First-principles data

r2SCAN+U+rVV10 gives C4H6CoO6 [P21/c] an elastic stiffness C11 of 43.3 GPa, an elastic stiffness C12 of -0.3 GPa, an elastic stiffness C13 of 14.4 GPa, an elastic stiffness C22 of 13.4 GPa, an elastic stiffness C23 of 6.0 GPa and an elastic stiffness C33 of 58.9 GPa.
DFT-r2SCAN gives Ni₂VAl [Fm3̄m] a CIE L* of 79, an a* of -5, a CIE b* of -6 and a chroma (C*ab) of 7.
DFT-r2SCAN gives chalcopyrite ZnSnN2 [I-42d] a cell length a of 4.746 Å, a unit-cell edge length c of 9.575 Å, a mass per unit volume of 6.533 g cm⁻³ and a mean NN distance of 2.057 Å.
r2SCAN+U predicts that La₃UO₇ [Cmcm] has an electron effective mass m* of 5.10 mₑ.
DFT-r2SCAN predicts that BaCaLa2Ru [P4/mmm] has a Pugh's ductility index (B/G) of 1.92, a vl of 3.36 km/s, a speed of sound (transverse waves) of 1.86 km/s, a mean sound velocity vm of 2.07 km/s, a θD of 185 K and a glass limit of κ_lat of 0.35 W m⁻¹ K⁻¹.
r2SCAN+rVV10 gives C18H21O6P [P1] an electron effective mass at 11° from [11̄1] of 12 mₑ and an electron effective mass at 12° from [111̄] of 20 mₑ.
DFT-r2SCAN predicts that CsErCdTe3 [Cmcm] has a hole Fröhlich mass of 0.53 mₑ and an electron Fröhlich mass of 0.61 mₑ.
r2SCAN with HSE06 band edges gives Al replacing Ti (Al_{Ti}) in Cu₂TiTe₃ [C2/m] (at the defect's most favorable μ limit) a defect formation energy at mid-gap of 0.54 eV.
HSE06 + SOC predicts that conduction-band electrons in Ba₂HfSe₄ [I4/mmm] has a Seebeck coefficient at 900 K and a carrier concentration of 1e+18 cm⁻³ of -519 uV/K, a Seebeck coefficient at 900 K and a carrier concentration of 1e+19 cm⁻³ of -327 uV/K and a Seebeck coefficient at 900 K and a carrier concentration of 1e+20 cm⁻³ of -134 uV/K.
DFT-PBEsol predicts that SrTaNO₂ [Pmc2₁] (ε_[010] = -1%, uniaxial) has a V/N of 13.1 Å^3/atom.
DFT-r2SCAN gives CeFeGe2 [Cmcm] a ΔEf of -0.38 eV atom⁻¹.
DFT-r2SCAN predicts that Ni2NbSn [Fm-3m] has a density of states at the Fermi level of 0.51 per eV per atom.